Calculated properties

## CoNi (No. 166)
r²SCAN results
interband contribution to ε_2 at 3 eV: 15
interband contribution to ε_2 at 5 eV: 4.1

## Cu2CdSiTe2S2 (C2)
r²SCAN results
remark: signs depend on the cell's orientation
SHG tensor component d23: -52.5 pm/V
SHG tensor component d14: -35.7 pm/V
SHG tensor component d22: -29.3 pm/V
SHG tensor component d16: 15.0 pm/V

## Co4CuGa5 (No. 123), (110) slab, film thickness 4.0 Å
r²SCAN results
magnetic moment: 0.64 Bohr magnetons per atom

## SrInP (No. 156)
r2SCAN+rVV10 results
electron density-of-states effective mass: 1.5 mₑ
electron effective density of states (Nc) at 300 K: 4.4e+19 cm^-3
energy of the next conduction band above the lowest one: 0.32 eV
valence-band hole effective mass: 0.26 mₑ
valence band DOS mass: 0.38 mₑ
valence band effective density of states N_v at 300 K: 5.8e+18 cm^-3

## sodium tetrahydroxoborate (NaB(OH)4) (No. 14)
r2SCAN+rVV10 results
average Bader volume per Na atom: 8.3 Å3
average Bader volume per H atom: 2.1 Å3
average Bader volume per B atom: 1.2 Å3
average Bader volume per O atom: 16.3 Å3

## film of ScB2(0001) on SrTiO3(100), coincidence cell 3
r2SCAN+rVV10 results
shortest distance across the interface: 2.05 Å
interface dipole potential step ΔV: 0.190 eV

## Cu2CdSnTeSe3 (Cm)
r2SCAN with spin–orbit coupling results
remark: The undoped crystal's own electrons and holes change the coefficient by 10 μV/K or more up to 10¹⁹ per cm³ at 300 K, up to 10²⁰ at 600 K and up to 10²⁰ at 900 K, and the second set's often at heavier doping and lower temperature too. Those values, of which some even have their sign reversed, hang on the gap, and on giving electrons and holes the same relaxation time. r2SCAN usually makes a gap too narrow. HSE06 gives these bands a gap of 0.53 eV
intrinsic thermopower at 300 K with a scattering rate proportional to the density of states: -67 uV/K
intrinsic thermopower at 600 K with a scattering rate proportional to the density of states: -36 uV/K
intrinsic thermopower at 900 K with a scattering rate proportional to the density of states: -26 uV/K

## PtC4O2N2H10Cl2 (No. 2)
r2SCAN+rVV10 results
cohesive energy including spin-orbit coupling: 4.00 eV atom⁻¹

## Zr4RhIr (No. 97)
r²SCAN results
reflectivity for light of wavelength 450 nm: 50 %
reflectivity for light of wavelength 550 nm: 58 %
reflectivity for light of wavelength 633 nm: 55 %
reflectivity for light of wavelength 650 nm: 54 %

## M-gadolinium orthoniobate
PET-OMat-S (machine-learned potential) results
atomic volume: 13.1 Å3/atom

## YCuO2 (No. 187)
r2SCAN+U results
modulus of elasticity in shear: 38 GPa
Young modulus: 102 GPa

## yttrium dititanate (Y2Ti2O7) (No. 12), holes
HSE06 with spin–orbit coupling results
peak τ-scaled power factor σS²/τ at 300 K: 14 ×10¹⁰ W/(m K² s)
peak τ-scaled power factor σS²/τ at 600 K: 26 ×10¹⁰ W/(m K² s)
peak τ-scaled power factor σS²/τ at 900 K: 31 ×10¹⁰ W/(m K² s)

## YCuZnGa2 (No. 119)
r²SCAN results
Ga quadrupolar coupling constant C_Q (absolute value): 8.53 MHz
position of the highest-frequency peak in the gallium NQR spectrum: 4.33 MHz

## Cs(100)/RbCaF3(100)
r2SCAN+rVV10 with HSE06 band edges results
remark: this method failed a lab check: a barrier's change between two metals on one substrate
barrier height Φ_Bn: 1.42 eV
barrier height Φ_Bp: 7.29 eV

## cuprite dicopper oxide
r²SCAN results
averaged LO-phonon energy E_LO: 56 meV

## ordered inverse spinel magnesium gallium oxide (No. 91), (001) slab, terminated by a half layer of Ga over MgGaO4
r²SCAN results
vertical relaxation of surface gallium (negative towards the centre of the slab): -1.19 Å